First-principles data

With r²SCAN with the coupling to phonons, we obtain for Ga5Pt3Y2 (space group Cmc21) an electronic heat capacity coefficient γel (r2SCAN functional) of 14.80 mJ/(mol K²).

Calculations on AlNb6Ta (space group R-3m) with r²SCAN with the coupling to phonons yield an electronic heat capacity coefficient γel (r2SCAN functional) of 39.80 mJ/(mol K²).